CsRbNa<sub>2</sub>Cu<sub>2</sub>P<sub>2</sub> [Pm, monoclinic] by MACE-MPA-0 (machine-learned potential) => volume of the conventional unit cell (8 atoms) 224.4 Å³, volume per atom 28.05 Å³
CuS<sub>2</sub>Cl<sub>6</sub> [P-1, triclinic] by r²SCAN+rVV10 => unit-cell volume 213.2 Å³, number of atoms in the cell 9, volume per atom 23.69 Å³
LuHOS [P2<sub>1</sub>/m, monoclinic] by r2SCAN => conventional cell volume 117.1 Å³, number of formula units Z 2, volume per atom 14.64 Å³
BaSrSb (barium strontium antimonide) [F-43m, cubic] by r²SCAN+rVV10 => unit cell volume (Z = 4) 513.2 Å³, volume per atom 42.77 Å³
CaCl<sub>2</sub> (calcium chloride) [R-3m, rhombohedral] by vdW-DF3-opt1 => unit cell volume (hexagonal axes) 478.9 Å³, number of formula units Z 6, volume per atom 26.61 Å³
rock-salt indium monoselenide [Fm-3m, cubic] by r2SCAN => unit cell volume (Z = 4) 201.5 Å³
CaZnHf2N4 [P-3m1] by r2SCAN => volume of the unit cell (8 atoms) 107.0 Å³
Ca<sub>2</sub>VN<sub>3</sub> (calcium vanadium nitride) [C2/c, monoclinic] by r2SCAN => volume of the unit cell 670.5 Å³, number of atoms in the cell 48, volume per atom 13.97 Å³
Ba<sub>3</sub>In<sub>3</sub>Ge<sub>2</sub>SbO<sub>14</sub> [P321, trigonal] by PBEsol => unit cell volume (23 atoms) 364.6 Å³, volume per atom 15.85 Å³
Pt<sub>6</sub>InAs (platinum indium arsenide) [P4/mmm, tetragonal] by r2SCAN => conventional cell volume (Z = 1) 127.1 Å³
Ni<sub>2</sub>TaAl intermetallic [Fm-3m, cubic] by r²SCANh => conventional cell volume (Z = 4) 207.5 Å³
MnCo<sub>4</sub>Al<sub>5</sub> intermetallic [P4/mmm, tetragonal] by PBEsol => unit-cell volume 114.9 Å³, number of formula units Z 1, volume per atom 11.49 Å³
KVBr<sub>6</sub> (potassium vanadium bromide) [F-43m, cubic] by LDA+U => volume of the unit cell (32 atoms) 935.9 Å³
FeTe2 [Pa-3] by r2SCAN => unit-cell volume (12 atoms) 296.2 Å³
Mg3ZnIn [C2/m] by r2SCAN => cell volume V (20 atoms) 414.0 Å³
NiBe [Pm-3m] by revPBE => unit cell volume 18.20 Å³, number of formula units Z 1